glassy B₀.₆H₀.₄ (1.435 g/cm3) by r2SCAN+rVV10 (remark: a learned potential made the glass) → phonon entropy S_ph (T = 300 K) 0.716 k_B per atom, zero-point energy 180 meV atom⁻¹
Rb2LaPaSe4 (P2/m) by r2SCAN+rVV10 → ΔE_hull 29 meV atom⁻¹, cohesive energy per atom 4.74 eV/atom, Fermi-level density of states 0.39 per eV per atom, band-structure Sommerfeld coefficient γ_band 7.36 mJ/(mol K²), density 5.49 g cm⁻³, formation enthalpy with spin-orbit coupling -1.794 eV/atom
BaSrTa₂O₇ (Immm) by r²SCAN → heat capacity C_v at 50 K 46 J/(mol K), heat capacity C_v at 100 K 108 J/(mol K), heat capacity C_v at 200 K 182 J/(mol K), heat capacity C_v at 298 K 219 J/(mol K), heat capacity C_v at 600 K 256 J/(mol K), heat capacity C_v at 1000 K 267 J/(mol K)
amorphous Hf58La21Si21 oxide by r2SCAN+rVV10 (remark: a learned potential made the glass) → phonon entropy S_ph (T = 300 K) 2.41 k_B per atom, zero-point energy 72.0 meV atom⁻¹